compound & symmetry & case & expt. & theory & remark & result \\
\hline
kieserite-type CoSeO4·H2O & - & - & - & r2SCAN+U & - & electron density of states mass 0.53 m_e; effective density of conduction states at 300 K 9.8e+18 per cm³; distance to the next conduction band of its spin 0.22 eV; hole mass 15 m_e; hole density of states mass 13 m_e; effective density of valence states at 300 K 1.2e+21 per cm³ \\
In$_4$AuSr$_5$ & P4/mmm, No. 123 & - & - & r2SCAN meta-GGA & - & plasma frequency 4.89 eV; rms Fermi velocity 7.21 ×10⁵ m/s; resistivity times mean free path 16.0 ×10⁻¹⁶ Ω m²; lowest plasma frequency 4.37 eV; highest plasma frequency 5.12 eV; resistivity times mean free path along best axis 14.4 ×10⁻¹⁶ Ω m² \\
MoTiCrO$_6$ & P4$_2$nm, No. 102 & 300 K & - & r2SCAN+U & - & lattice thermal conductivity within one 100 nm grain (a) 4.7 W/(m K); lattice thermal conductivity within one 100 nm grain (b) 4.7 W/(m K); lattice thermal conductivity within one 100 nm grain (c) 4.3 W/(m K) \\
PdMnGe & P-62m, No. 189 & - & - & r2SCAN meta-GGA & - & density 8.42 g/cm³ \\
Zn$_2$SrO$_3$ & Immm, No. 71 & - & - & r2SCAN meta-GGA & - & formation energy -2.06 eV/atom \\
MgS & R3m, No. 160 & - & MgS (Fm-3m): cohesive energy = 739 kJ/mol, or 3.83 eV per atom (heats of formation), density = 2.68 g/cm³ (pycnometry) & r2SCAN meta-GGA & - & energy above hull 29 meV/atom; cohesive energy 3.98 eV/atom; density 2.06 g/cm³ \\
interface between Mo (110) and orthorhombic perovskite-structured CaTiO$_3$ (100) & - & - & - & r2SCAN+rVV10 with HSE06 band edges & - & electron barrier 0.10 eV \\
Bi$_2$Ca$_2$Sr(0001) surface & P-3m1, No. 164 & top layer Ca, then Bi, from the bulk band edges & - & HSE06 hybrid DFT & - & surface electron affinity 1.73 eV \\
CoSrSi(001) surface & P4/nmm, No. 129 & - & - & RPA, on RPBE's structures & - & adsorption energy of CO in the RPA -1.17 eV \\
PbBiO$_5$P & P-1, No. 2 & - & - & r2SCAN meta-GGA & - & mean Bader basin volume (Pb) 21.1 Å³; mean Bader basin volume (Bi) 20.8 Å³; mean Bader basin volume (P) 2.8 Å³; mean Bader basin volume (O) 15.5 Å³ \\
interface between Ag (111) and B-type pentoxide-structured Ta$_2$O$_5$ (110) & - & - & - & r2SCAN+rVV10 & this method failed a lab check: a work of adhesion's change between two substrates & work of separation 0.790 J/m²; work of adhesion (at most twice the metal's surface energy) 0.791 J/m²; contact angle 111 degrees \\
C$_4$H$_8$ClF$_2$NO$_2$ & P2$_1$/c, No. 14 & - & - & r2SCAN+rVV10 & - & nearest neighbours (H–O) 1.01 Å; nearest neighbours (H–N) 1.03 Å; nearest neighbours (C–H) 1.09 Å; nearest neighbours (C–O) 1.22 Å; nearest neighbours (C–F) 1.38 Å; nearest neighbours (H–Cl) 1.93 Å \\
Cu$_3$P$_4$S$_3$Br$_3$ & Pnma, No. 62 & vacancy on the P sublattice, 4c site (0.35, 0.25, 0.56) & - & HSE06 hybrid DFT & further charges may be stable & transition level above valence band (0/-1) 0.72 eV; transition level below conduction band (0/-1) 1.98 eV \\
Hf$_4$S$_4$Se$_3$Te & P3m1, No. 156 & - & - & rev-vdW-DF2 & - & volume 24.1 Å³/atom \\
Rb3La2NdO6 & C2/m & - & - & r2SCAN meta-GGA & - & electron effective mass 0.67 m_e \\
Au3SbS3 & R3c & S vacancy, in the growth that favours it most & - & r2SCAN with HSE06 band edges & further charges may be stable & formation energy with Fermi level at valence band top (charge +2) 0.71 eV; formation energy with Fermi level at valence band top (charge 0) 1.46 eV; formation energy with Fermi level at valence band top (charge -1) 3.05 eV; formation energy with Fermi level at valence band top (charge -2) 4.48 eV \\